DFT results

crystal & space group & method & result \\
\hline
CaSn4O9 & C2 & PBEsol & cell volume V (28 atoms) 417.6 Å³; volume per atom 14.92 Å³ \\
InGaSeTe & P-6m2, #187 & LDA & cell volume V 227.7 Å³; number of formula units Z 2; volume per atom 28.46 Å³ \\
B20 NiSi & P213 & PBEsol & cell volume V 89.28 Å³; number of formula units Z 4 \\
TaWRu4Pt2 & I4/mmm, #139 & PBEsol & cell volume V (Z = 2) 229.6 Å³ \\
AlCr3Te6 & P-31m, #162 & r2SCAN & cell volume V 257.3 Å³; number of formula units Z 1; volume per atom 25.73 Å³ \\
NaCu2S2 & P42/m, #84 & r2SCAN+rVV10 & cell volume V (Z = 2) 197.5 Å³; volume per atom 19.75 Å³ \\
zinc nitride (Zn3N2) & Fmmm, #69 & PET-MAD-S 1.6 (machine-learned potential) & cell volume V 230.5 Å³; number of atoms in the cell 20 \\
Ti3TaNb4 & Im-3m & PBE & cell volume V 283.0 Å³; number of formula units Z 2 \\
Zr6AlGa2N3 & C2/m, #12 & HSEsol & cell volume V (Z = 2) 377.7 Å³; volume per atom 15.74 Å³ \\
ZrVSiGe & Pm, #6 & PET-MAD-S 1.6 (machine-learned potential) & cell volume V (8 atoms) 127.9 Å³ \\
CoVSe3 & P21/m, #11 & MACE-MPA-0 (machine-learned potential) & cell volume V (Z = 2) 182.4 Å³; volume per atom 18.24 Å³ \\
Cd2Hg4SOTe4 & C2, #5 & PBEsol & cell volume V 697.0 Å³; number of atoms in the cell 24; volume per atom 29.04 Å³ \\
In7Bi3As2Sb2 & R3m, #160 & PBEsol & cell volume V (hexagonal axes) 1432 Å³; number of atoms in the cell 42; volume per atom 34.09 Å³ \\
Sn2STe & R-3m, #166 & PBEsol & cell volume V (hexagonal axes) 650.8 Å³; number of formula units Z 6; volume per atom 27.12 Å³ \\
AlSBr & P21/m, #11 & r2SCAN+D3(BJ) & cell volume V 158.6 Å³; number of formula units Z 2 \\
β-MoSi2 & P6222 & BEEF-vdW & cell volume V 121.4 Å³; number of formula units Z 3 \\
Co2FeZn & P4/mmm, #123 & r2SCAN & cell volume V (4 atoms) 46.33 Å³ \\
NaYbTe2 & R-3m & PBEsol & cell volume V (hexagonal axes) 358.1 Å³; number of atoms in the cell 12 \\
Li2ZrGeS4 & P2/m, #10 & r2SCAN & cell volume V (Z = 1) 148.0 Å³ \\
tellurium trioxide (TeO3) & R-3c, #167 & r2SCAN+D3(BJ) & cell volume V (hexagonal axes, Z = 6) 273.2 Å³ \\
ZnHgTe2 & P4/mmm & MACE-MPA-0 (machine-learned potential) & cell volume V (4 atoms) 108.6 Å³; volume per atom 27.16 Å³ \\
TlIF6 & R-3m & mBEEF & cell volume V (hexagonal axes) 450.6 Å³; number of formula units Z 3 \\
Ba4HfTi3O12 & I4mm, #107 & r2SCAN & cell volume V 532.0 Å³; number of atoms in the cell 40; volume per atom 13.30 Å³ \\
Ta3Ti5Si8 & Pmm2, #25 & PET-OMat-S (machine-learned potential) & cell volume V 244.9 Å³; number of formula units Z 1; volume per atom 15.31 Å³ \\